1. GeP4Pd2Si5 in No. 1: PBEsol volume of the conventional unit cell 205.7 Å³, number of formula units Z 1